Simulation summary

| formula | symmetry | theory | zero-point energy EZP from r2SCAN phonons [meV per atom] | upper limit of the r2SCAN phonon spectrum [1/cm] | lowest cell-doubling phonon frequency (r2SCAN, negative if imaginary) [1/cm] | upper-to-lower edge frequency ratio of the lowest phonon band gap (r2SCAN, 1 if no gap) | r2SCAN harmonic volumetric specific heat at 298 K [MJ/(m³·K)] |
|---|---|---|---|---|---|---|---|
| CuSeO4 | Pnma | harmonic phonons (r²SCAN, with PBEsol+U's Born charges) | 71.9 | 951 | 45 | 1.26 | 2.458 |